Within PBEsol, CrVAs₂ (P3̄m1, #164) is found to have a volume of the unit cell of 61.63 Å³ and a number of formula units Z of 1.
Within PBEsol, SnPo (F4̄3m, #216) is found to have a volume of the unit cell (8 atoms) of 372.1 Å³ and a volume per atom of 46.51 Å³.
β-Ag2Te (P21/c) was studied in PBEsol, where its volume of the unit cell (12 atoms) equals 261.8 Å³.
LaLu₂Ni₄Zn₂ (C2/m, #12) was studied in r2SCAN, where its volume of the unit cell equals 315.1 Å³ and its number of formula units Z equals 2.
Within r2SCAN, Ga2AlAs3 (P3m1) is found to have a volume of the unit cell (12 atoms) of 273.6 Å³ and a volume per atom of 22.80 Å³.
Within r2SCAN, Hf2MoNi (P4/mmm) is found to have a volume of the unit cell of 68.04 Å³ and a number of formula units Z of 1.
SnSSe (Cm, #8) was studied in r2SCAN+D3(BJ), where its volume of the unit cell (18 atoms) equals 445.1 Å³.
RbNiFeAs₂ (I4̄m2, #119) was studied in PBE, where its volume of the unit cell (10 atoms) equals 211.1 Å³.
Within optB88-vdW, GeSiC (Imm2, #44) is found to have a volume of the unit cell (Z = 4) of 175.9 Å³.
Within HSE06, WC-type vanadium carbide is found to have a volume of the unit cell of 18.14 Å³ and a number of formula units Z of 1.
MoAl₄ (Cm, #8) was studied in r2SCAN, where its volume of the unit cell equals 474.9 Å³ and its number of atoms in the cell equals 30.
Co6PtNi (P4/mmm) was studied in PBE+rVV10L, where its volume of the unit cell (Z = 1) equals 91.42 Å³.
Within r2SCANh, CuZn8Al15O32 (R-3m) is found to have a volume of the unit cell (hexagonal axes) of 1576 Å³, a number of formula units Z of 3 and a volume per atom of 9.380 Å³.
Sc₂TeS₂ (Immm, #71) was studied in r2SCAN, where its volume of the unit cell equals 252.0 Å³ and its number of formula units Z equals 2.
Within r2SCAN, Ca₂Zn₁₅In₂ (R3̄m, #166) is found to have a volume of the unit cell (hexagonal axes) of 956.5 Å³ and a number of formula units Z of 3.
Within r2SCAN+rVV10, (H₃O)₂(N₂O₅)(NO₃)₂ (C2, #5) is found to have a volume of the unit cell (Z = 2) of 485.8 Å³.
Within r2SCAN, Nb₂VSn (Ama2, #40) is found to have a volume of the unit cell (16 atoms) of 280.8 Å³.
Within r2SCAN, Ga₂Al₂B₃As₇ (I4̄m2, #119) is found to have a volume of the unit cell (28 atoms) of 523.1 Å³.
Within MACE-MPA-0 (machine-learned potential), W₃Ir (Pm3̄n, #223) is found to have a volume of the unit cell of 122.3 Å³ and a number of formula units Z of 2.
Within r2SCAN, Fe₆RhPd₅ (Immm, #71) is found to have a volume of the unit cell (Z = 2) of 327.6 Å³ and a volume per atom of 13.65 Å³.
TiTa3V2N6 (R32) was studied in r2SCAN+SOC, where its volume of the unit cell (hexagonal axes) equals 351.4 Å³, its number of formula units Z equals 3 and its volume per atom equals 9.762 Å³.
Ti₄PbSiN₂ (P6̄m2, #187) was studied in PET-OMat-S (machine-learned potential), where its volume of the unit cell (Z = 1) equals 110.8 Å³.
ringwoodite (magnesium orthosilicate) was studied in SevenNet-0 (machine-learned potential), where its volume of the unit cell (Z = 8) equals 542.5 Å³.
Within LDA, Ca₃STe₂ (I4/mmm, #139) is found to have a volume of the unit cell (Z = 2) of 329.4 Å³.
In₂AlP₃ (I4̄m2, #119) was studied in GFN1-xTB (tight binding), where its volume of the unit cell equals 294.7 Å³, its number of formula units Z equals 2 and its volume per atom equals 24.56 Å³.
Ca₂Co₃Au (R3̄m, #166) was studied in PBEsol, where its volume of the unit cell (hexagonal axes, Z = 3) equals 291.1 Å³.
calcium titanate-type magnesium aluminate was studied in PBEsol, where its volume of the unit cell equals 240.2 Å³, its number of atoms in the cell equals 28 and its volume per atom equals 8.577 Å³.
Within PBEsol, BaZnCdO₃ (Imm2, #44) is found to have a volume of the unit cell of 173.8 Å³ and a number of atoms in the cell of 12.
Within PBEsol, SrV₃O₈ (C2/m, #12) is found to have a volume of the unit cell (Z = 2) of 336.5 Å³.
B₃PAsSb (Cm, #8) was studied in MACE-MPA-0 (machine-learned potential), where its volume of the unit cell (Z = 2) equals 174.3 Å³.
ordered Ga₀.₇₅Al₀.₂₅As (Amm2, #38) was studied in PBEsol, where its volume of the unit cell (16 atoms) equals 363.3 Å³.
TiWAgCu (P4mm, #99) was studied in PET-OMat-S (machine-learned potential), where its volume of the unit cell (Z = 1) equals 62.25 Å³.